Simulation summary

Within r2SCAN, an O interstitial (O_i) in AlHf4N3 in No. 194 is found to have a binding energy of a single interstitial O atom of 4.24 eV, a ΔV on adding one O atom of 1.7 Å³ and a difference in total cell magnetic moment (with minus without one interstitial O atom) of 0.00 Bohr magnetons. Within r2SCAN, an O interstitial (O_i) in Hf5GaGe3 in No. 193 is found to have a binding energy of a single interstitial O atom of 2.36 eV, a ΔV on adding one O atom of 13.5 Å³ and a difference in total cell magnetic moment (with minus without one interstitial O atom) of 0.00 Bohr magnetons.